{"formula": "monoclinic CsLiZn3O4", "sg": "Cm, #8", "case": "(100) face", "xc": "r2SCAN", "remark": "may be polar", "surface energy γ [J m-2]": 0.54}
{"formula": "monoclinic Zr2Ti2C3", "sg": "C2/m, #12", "case": "(31-1) face", "xc": "r2SCAN", "surface energy γ [J m-2]": 1.89}
{"formula": "CoZr2N2Se2", "sg": "R-3m", "case": "(10-14) surface", "xc": "r2SCAN", "surface energy γ [J m-2]": 0.83}
{"formula": "tetragonal ZnGa2GeN4", "sg": "I-42m, #121", "case": "(101) face, top layer a half-occupied layer of Zn, then N", "xc": "r2SCAN", "surface energy γ [J m-2]": 2.52}
{"formula": "cubic Ca3Co4Ge4", "sg": "I-43m, #217", "case": "(110) face", "xc": "r2SCAN", "surface energy γ [J m-2]": 1.31}
{"formula": "orthorhombic Sn4Te3Se", "sg": "Cmmm, #65", "case": "(110) face, top layer a half-occupied layer of TeSe, then 2 Sn", "xc": "r2SCAN+rVV10", "surface energy γ [J m-2]": 0.45}
{"formula": "tetragonal RhAl4Ge", "sg": "I4_1/amd, #141", "case": "(110) face, 8.4 Å slab", "xc": "r2SCAN", "surface energy γ [J m-2]": 1.28}
{"formula": "orthorhombic SrLaAgTe3", "sg": "Cmcm, #63", "case": "(001) face, top layer a half-occupied layer of SrAgTe, then Te", "xc": "r2SCAN+rVV10", "surface energy γ [J m-2]": 0.57}
{"formula": "trigonal SrCa2PSI", "sg": "P3m1, #156", "case": "(0001) face", "xc": "r2SCAN", "remark": "may be polar", "surface energy γ [J m-2]": 0.47}
{"formula": "Y3Au2Zn", "sg": "P4/mmm", "case": "(110) surface, 12.6 Å film", "xc": "WC", "remark": "doubtful: it includes the strain energy of another functional's geometry", "surface energy γ [J m-2]": 1.14}
{"formula": "tetragonal PrRh2P2", "sg": "P4/nmm, #129", "case": "(100) face, top layer PrRh2P2, then PrRh2P2", "xc": "r2SCAN", "surface energy γ [J m-2]": 1.10}
{"formula": "hexagonal Rb3LuGe2O7", "sg": "P6_3/mmc, #194", "case": "(0001) face", "xc": "r2SCAN", "remark": "may be polar", "surface energy γ [J m-2]": 0.97}
{"formula": "tetragonal Na7CuTa4Sb4O24", "sg": "P-4, #81", "case": "(100) face", "xc": "r2SCAN", "surface energy γ [J m-2]": 1.23}
{"formula": "tetragonal LaAgOSe", "sg": "P4/nmm, #129", "case": "(102) face", "xc": "r2SCAN", "surface energy γ [J m-2]": 0.63}
{"formula": "tetragonal CaNiIn5", "sg": "P4/mmm, #123", "case": "(112) face, top layer 2 In, then CaNiIn", "xc": "r2SCAN", "surface energy γ [J m-2]": 0.65}
{"formula": "tetragonal SrSc2F8", "sg": "I-42m, #121", "case": "(116) face", "xc": "r2SCAN", "surface energy γ [J m-2]": 0.59}
{"formula": "orthorhombic Pt2Al", "sg": "Pnma, #62", "case": "(013) face", "xc": "r2SCAN", "surface energy γ [J m-2]": 1.66}
{"formula": "cubic Fe2CoSn", "sg": "F-43m, #216", "case": "(331) face", "xc": "r2SCAN", "surface energy γ [J m-2]": 1.54}
{"formula": "trigonal ScGaAl2O6", "sg": "P-3m1, #164", "case": "(10-10) face, 10.9 Å slab", "xc": "PBEsol", "surface energy γ [J m-2]": 1.27}
{"formula": "trigonal Ca9Bi3N2", "sg": "P-3m1, #164", "case": "(10-10) face, top layer a half-occupied layer of CaBi, then 2 Ca", "xc": "r2SCAN+rVV10", "surface energy γ [J m-2]": 0.76}
{"formula": "orthorhombic InAsS3", "sg": "Pnma, #62", "case": "(103) face, top layer S, then As, S, 2 S, InS2 and As", "xc": "r2SCAN+rVV10", "surface energy γ [J m-2]": 0.24}
{"formula": "C49-TiSi2", "case": "(001) face, top layer a half-occupied layer of TiSi2, then TiSi2", "xc": "r2SCAN", "surface energy γ [J m-2]": 1.75}
{"formula": "rhombohedral Cr4Ga", "sg": "R-3m, #166", "case": "(01-15) face", "xc": "r2SCAN", "surface energy γ [J m-2]": 2.15}
{"formula": "orthorhombic Sr2Ag2Al", "sg": "Fdd2, #43", "case": "(331) face", "xc": "r2SCAN", "surface energy γ [J m-2]": 0.67}